DFT results

crystal	space group	case	functional	remark	E$_{f}$ [eV]
hexagonal Hf$_{3}$C$_{2}$Si	#194	neutral missing silicon atom (v$_{\mathrm{Si}}$), relative to the pure elements, supercell of 36 atoms	BEEF-vdW	doubtful: it includes the strain energy of another functional's geometry	2.15
monoclinic PdCuTe$_{4}$	#10	neutral hydrogen interstitial (H$_{\mathrm{i}}$), relative to the pure elements, supercell of 24 atoms	r2SCAN	-	0.68
Cu2Au6Al	Fmmm	neutral Al vacancy, Al-rich	r2SCAN	-	1.39
B27 titanium monosilicide	-	neutral missing titanium atom (v$_{\mathrm{Ti}}$), Ti-rich growth conditions	r2SCAN	-	3.43
rhombohedral Y$_{3}$Sc$_{2}$In$_{2}$N$_{7}$	#160	neutral antisite yttrium on the scandium sublattice (Y$_{\mathrm{Sc}}$) (site 2 of 2), relative to the pure elements, supercell of 42 atoms	HSE06	doubtful: it includes the strain energy of another functional's geometry	0.24
monoclinic La$_{6}$Ge$_{2}$SbTe$_{3}$	#12	neutral missing tellurium atom (v$_{\mathrm{Te}}$), Te-rich growth conditions	r2SCAN+rVV10	-	4.70
orthorhombic CaSn$_{4}$Se$_{5}$	#71	neutral missing selenium atom (v$_{\mathrm{Se}}$) (site 1 of 3), relative to the pure elements, supercell of 30 atoms	r2SCAN	-	3.03
trigonal PtSeTe	#156	neutral missing selenium atom (v$_{\mathrm{Se}}$) (site 2 of 4), relative to the pure elements, supercell of 36 atoms	HSE06	doubtful: it includes the strain energy of another functional's geometry	1.62